{"compound": "monolayer MoTeS stacked on monolayer BiOBr", "method": "r2SCAN+rVV10 with HSE06 band edges", "electron barrier from the lower sheet into the upper [eV]": 0.0905}
{"compound": "monolayer WSeTe stacked on monolayer WTeSe", "method": "r2SCAN+rVV10 with HSE06 band edges", "electron barrier from the lower sheet into the upper [eV]": 0.677}
{"compound": "BiOI on WS2", "method": "r2SCAN+rVV10 with HSE06 band edges", "electron barrier from the lower sheet into the upper [eV]": -0.964}
{"compound": "Mo0.25W0.75Te2 on HfSe2", "method": "r2SCAN+rVV10 with HSE06 band edges", "remark": "unreliable, as it has next to no gap", "electron barrier from the lower sheet into the upper [eV]": 1.06}
{"compound": "monolayer MoO3 stacked on monolayer Bi2Se3", "method": "r2SCAN+rVV10 with HSE06 band edges", "remark": "unreliable, as it has next to no gap", "electron barrier from the lower sheet into the upper [eV]": -0.524}
{"compound": "monolayer BN stacked on monolayer phosphorene", "method": "r2SCAN+rVV10 with HSE06 band edges", "electron barrier from the lower sheet into the upper [eV]": 2.75}